DFT results

At the LDA level, YScAlN3 (Imm2) shows a cell volume V of 134.4 Å³, a number of formula units Z of 2 and a volume per atom of 11.20 Å³.
At the r2SCAN level, Ca₂LaIr (Pnma, #62) shows a cell volume V of 492.5 Å³ and a number of atoms in the cell of 16.
At the r2SCAN+D4 level, BaCaCO₃F₂ (P6₃/mmc, #194) shows a cell volume V of 212.9 Å³, a number of atoms in the cell of 16 and a volume per atom of 13.31 Å³.
According to r2SCAN+rVV10, TaMoSe₄ (R3m, #160) has a cell volume V (hexagonal axes) of 385.0 Å³ and a number of atoms in the cell of 18.
According to r2SCAN+rVV10, Ru₂TiSb (I4/mmm, #139) has a cell volume V of 122.6 Å³ and a number of atoms in the cell of 8.
According to r2SCAN+SOC, Ta₈Ga (I4/mmm, #139) has a cell volume V (Z = 2) of 319.1 Å³ and a volume per atom of 17.73 Å³.
According to r2SCAN+rVV10, Sc₂Ge₂TeF₁₃ (P1̄, #2) has a cell volume V of 482.0 Å³ and a number of formula units Z of 2.
At the PET-OMAD-S (machine-learned potential) level, SrGeTe2 (P4/mmm) shows a cell volume V of 125.8 Å³ and a number of atoms in the cell of 4.
According to SevenNet-l3i5+D3(BJ) (machine-learned potential), tungsten dinitride (P6̄m2, #187) has a cell volume V (Z = 1) of 28.65 Å³.
At the r2SCAN level, Y₆CSe₅ (C2/m, #12) shows a cell volume V (Z = 2) of 548.4 Å³.
According to r2SCAN+rVV10, PbYCl₅ (P2₁/c, #14) has a cell volume V (Z = 4) of 700.3 Å³.
According to r2SCAN, Cs2Zn3Te2S2 (Ima2) has a cell volume V (Z = 4) of 1116 Å³.
At the r2SCAN level, Ca2MnTaO6 (P21/m) shows a cell volume V of 235.0 Å³ and a number of formula units Z of 2.
According to rSCAN, CaAgGe (P-62m) has a cell volume V of 192.8 Å³, a number of formula units Z of 3 and a volume per atom of 21.42 Å³.
At the LDA level, KBiO₂ (R3̄m, #166) shows a cell volume V (hexagonal axes, 12 atoms) of 198.2 Å³ and a volume per atom of 16.52 Å³.
At the r2SCAN level, Ca₂MgTeO₆ (R3̄, #148) shows a cell volume V (hexagonal axes) of 351.3 Å³, a number of formula units Z of 3 and a volume per atom of 11.71 Å³.
At the B3LYP level, Heusler Pd2ZrAl (Fm-3m) shows a cell volume V of 274.2 Å³ and a number of atoms in the cell of 16.
At the PBEsol level, ScTi₃N₄ (Pm3̄m, #221) shows a cell volume V of 77.72 Å³ and a number of formula units Z of 1.
According to r2SCAN+rVV10, Ba2ZrN2 (P-3m1) has a cell volume V of 109.2 Å³ and a number of formula units Z of 1.
According to PBEsol, MgCd2HgTe4 (P-42m) has a cell volume V of 272.3 Å³, a number of formula units Z of 1 and a volume per atom of 34.04 Å³.
According to SevenNet-0 (machine-learned potential), IrPt2Cu (Pmmm) (remark: doubtful: it relaxed to a cell whose proportions differ from the given one's by over 8%) has a cell volume V of 58.14 Å³ and a number of atoms in the cell of 4.
At the PET-OMat-S (machine-learned potential) level, ZnB₄Ge (Pmmm, #47) shows a cell volume V (6 atoms) of 58.77 Å³.
According to LDA, tantalum(IV) chloride (C2/m, #12) has a cell volume V (20 atoms) of 446.3 Å³.
According to r2SCAN+rVV10, copper indium selenide (Pbam, #55) has a cell volume V (48 atoms) of 1166 Å³.